DFT results

AuLi2AsTe4 in P-42m was studied in DFT (PBEsol), where its volume of the conventional unit cell equals 236.1 Å³, its number of formula units Z equals 1 and its volume per atom equals 29.51 Å³.
YInN2 in I-42d, tetragonal was studied in MACE-MPA-0 (machine-learned potential), where its unit cell volume (Z = 4) equals 279.9 Å³.
LaPtAl4Ge2 in R-3m, rhombohedral was studied in optPBE-vdW, where its unit cell volume (hexagonal axes, 24 atoms) equals 501.7 Å³.
Within MEAM (force field), Mn6Fe3Co2Ni in Cc, monoclinic is found to have a cell volume (48 atoms) of 566.7 Å³ and a volume per atom of 11.81 Å³.
TiTa2O6 in P4_2/mnm, tetragonal was studied in DFT (r2SCAN), where its cell volume (18 atoms) equals 208.4 Å³.
Within r2SCAN+rVV10, ArFe2F6 in Fd-3m, cubic is found to have a volume of the unit cell of 1096 Å³ and a number of formula units Z of 8.
thallium gallium sulfide in P-6m2, hexagonal was studied in PBE+D4, where its cell volume equals 194.5 Å³ and its number of atoms in the cell equals 8.
LiHf5 in P-62m was studied in DFT (r2SCAN), where its cell volume (6 atoms) equals 128.2 Å³ and its volume per atom equals 21.37 Å³.
chromium tetraphosphide in P2_1/c, monoclinic was studied in r2SCAN+rVV10, where its volume of the unit cell equals 160.2 Å³ and its number of formula units Z equals 2.
K3Na2AgTe3 in Amm2, orthorhombic was studied in PBE0-1/3+SOC, where its conventional cell volume (Z = 2) equals 578.0 Å³.
Within r2SCAN+U, Ba2Fe3F10 in P2_1/c, monoclinic is found to have a cell volume of 853.2 Å³ and a number of atoms in the cell of 60.
Nb3Ta2Mo in Amm2, orthorhombic was studied in PET-OMat-S (machine-learned potential), where its unit-cell volume equals 213.4 Å³ and its number of atoms in the cell equals 12.
Ta15Co in Cmmm, orthorhombic was studied in DFT (PBEsol), where its unit-cell volume (Z = 2) equals 549.6 Å³.
Within DFT (r2SCAN), Mg2HgF6 in P4_2/mnm, tetragonal is found to have a cell volume of 227.7 Å³ and a number of atoms in the cell of 18.
Within DFT (r2SCAN), Mo2Al in P-3m1, trigonal is found to have a volume of the unit cell of 45.96 Å³ and a number of formula units Z of 1.
Within hybrid DFT (HSE06), TiTaC2 in R3m is found to have a cell volume (hexagonal axes) of 129.4 Å³ and a number of atoms in the cell of 12.
Within DFT (PBE), coloradoite (mercuric telluride) is found to have a volume of the conventional unit cell of 296.0 Å³ and a number of formula units Z of 4.
Within r2SCAN+D3(BJ), BSeF in P3m1, trigonal is found to have a unit-cell volume of 47.15 Å³ and a number of atoms in the cell of 3.
Within GAM, La2P in I4_1/amd, tetragonal is found to have a unit cell volume (Z = 4) of 416.1 Å³ and a volume per atom of 34.68 Å³.
Within hybrid DFT (HSE06), SnHg3Se4 in I-42m, tetragonal is found to have a conventional cell volume of 506.2 Å³, a number of atoms in the cell of 16 and a volume per atom of 31.64 Å³.
Within hybrid DFT (HSE06), iron monoboride in Cmcm, orthorhombic (remark: doubtful: the run may have ended in a false, metastable or unconverged electronic or spin state) is found to have a unit cell volume of 68.14 Å³, a number of formula units Z of 4 and a volume per atom of 8.518 Å³.
Within PET-MAD-S 1.6 (machine-learned potential), Ti2TaGe in P4/mmm is found to have a unit cell volume of 65.33 Å³ and a number of atoms in the cell of 4.
Within r2SCAN+D4, AuCl in I41/amd is found to have a conventional cell volume (Z = 8) of 398.4 Å³.
Within hybrid DFT (HSE06), MnCrF5 in C2/c, monoclinic is found to have a unit cell volume (Z = 4) of 365.7 Å³.
KCrSi3O8 in Cm, monoclinic was studied in DFT (r2SCAN), where its conventional cell volume (26 atoms) equals 245.4 Å³.
SiGe7 in Amm2, orthorhombic was studied in GFN1-xTB (tight binding), where its unit cell volume equals 402.6 Å³ and its number of atoms in the cell equals 16.
Ba2HfZrAu4Ga4 in Imm2, orthorhombic was studied in DFT (PBEsol), where its unit cell volume equals 536.2 Å³ and its number of formula units Z equals 2.
Within revTPSS, sodium nitrite in Imm2, orthorhombic is found to have a unit-cell volume of 110.7 Å³ and a number of atoms in the cell of 8.
Within DFT (PBE), ZnIn2Br4 in P2_1, monoclinic is found to have a unit cell volume of 534.2 Å³ and a number of formula units Z of 2.
Within DFT (PBEsol), Y2WMo in P4mm, tetragonal is found to have a volume of the conventional unit cell (4 atoms) of 88.83 Å³.
Within DFT (LDA), ε-ZrH2 in I4/mmm is found to have a cell volume V (Z = 2) of 52.65 Å³.
Within r2SCAN+U+rVV10, Li5Cu2Fe5O12 in C2, monoclinic is found to have a cell volume of 438.7 Å³ and a number of atoms in the cell of 48.